Calculated properties

r²SCAN+rVV10 with HSE06 band edges gives Ni on Cd's site in HgCd2Se2S (Cmc21) a unpaired electrons (charge +1) of 3 and a unpaired electrons (charge 0) of 2. r²SCAN+rVV10 predicts that K2PaUS6 (P4/mmm, no. 123) has a distance to the next valence band of its spin of 0.00 eV. DFT-r2SCAN predicts that SrCa2S3 (P-3m1, no. 164) has a bulk modulus of 58 GPa. DFT-PBEsol gives Ca2AlF8 (C2/m, no. 12) (+3% [100]/[010] shear strain) a lowest optical phonon at the zone centre (negative if imaginary) of 99.54 cm⁻¹. DFT-r2SCAN gives CaMg14Sb (Amm2, no. 38) a quadrupole coupling size (Sb) of 232 MHz and a highest NQR line (Sb) of 63.3 MHz. DFT-HSE06 predicts that Cu on Hf's site in amorphous HfAl2O5 (mean over sites) (remark: this method missed its lab check; a learned potential made the glass; often inside a band) has a vertical level above valence band (charge -2 to -3) of 5.89 eV and a vertical level below conduction band (charge -2 to -3) of -0.16 eV. r²SCAN+rVV10 predicts that C28H22N4O2 (P-1, no. 2) has a formation energy of -0.03 eV per atom. DFT-r2SCAN predicts that KNaZnO2 (C2/c, no. 15) has an energy above hull of 0.0 meV/atom, a cohesive energy of 3.34 eV/atom and a density of 3.55 g/cm³.